According to r2SCAN, YNbF6 [Fm-3m] has a total spin moment of 0.00 μB per formula unit. According to r²SCAN+rVV10, CuAuSe [Cmme] has a magnetic moment of 0.00 μB per formula unit. According to r²SCAN+rVV10, AuSbTe [C2/c] has a magnetic moment per formula unit of 0.00 μB. At the MS-PBEl level, TiSnVS6 [P-31c] (remark: another spin order may be lower) shows a net moment per formula unit of 1.02 μB.